Computed values

compound  symmetry  theory  energy above hull [meV/atom]  cohesive energy [eV/atom]  states at Fermi level [per eV per atom]  unenhanced Sommerfeld coefficient [mJ/(mol K²)]  density [g/cm³]  formation energy with spin-orbit coupling [eV/atom]
ordered BaMg1.5Zn0.5Sn2  #115  r²SCAN  46  2.89  0.21  2.45  5.21  -0.515